compound & space group & case & method & remark & result & measured \\
\hline
UWN$_{4}$ (uranium tungsten nitride) & P4/mmm & biaxial ε$_{∥}$ = +1.5%, (001) plane & LDA+SOC & - & average DOS within approximately ±0.2 eV of the Fermi level 0.513 states/eV per atom & - \\
OSiTi$_{3}$(110) slab & Cmcm & 11.9 Å thin film & PBEsol & - & average DOS within approximately ±0.2 eV of the Fermi level 0.684 states/eV per atom & - \\
Mo2RuNi & I4/mmm & (100) surface, 3.8 Å film & LDA & doubtful & average DOS within approximately ±0.2 eV of the Fermi level 1.042 states/eV per atom & - \\
D03 triiron aluminide & - & - & PBEsol & - & average DOS within approximately ±0.2 eV of the Fermi level 0.889 states/eV per atom; mean Fermi velocity ⟨v$_{F}$⟩ 2.422 10⁵ m/s; spin polarisation in the vicinity of the Fermi level -36.24 %; maximum atom-resolved spin moment 2.337 Bohr magnetons & ordered moment = 2.14 μB (for Fe, Fe I site) \\